Computed values

Compound, Symmetry, Method, Result
Ga5P2As2Sb, R3m, GGA-PBE, cell volume (hexagonal axes) 712.5 Å³; number of formula units Z 3
Cs5GdO4, I-4, GGA-PBE, cell volume (20 atoms) 572.6 Å³; volume per atom 28.63 Å³
CoMo2N3, P-31m, r²SCAN, volume of the unit cell (24 atoms) 232.3 Å³; volume per atom 9.680 Å³
rock-salt thorium monoarsenide, -, GGA-PBEsol, unit cell volume 210.2 Å³; number of formula units Z 4; volume per atom 26.27 Å³
MgHgZn3S5, R3m, PET-OMat-S+D3(BJ) (machine-learned potential), cell volume (hexagonal axes) 636.4 Å³; number of formula units Z 3
Ti2NbSnS8, P2/m, r2SCAN+D3(BJ), unit cell volume 242.7 Å³; number of formula units Z 1
Sr2HfZrP4, P2/m, BEEF-vdW, cell volume 184.0 Å³; number of formula units Z 1; volume per atom 23.00 Å³
NaLi2AuI4, I-42m, WC, volume of the conventional unit cell 558.2 Å³; number of formula units Z 2; volume per atom 34.89 Å³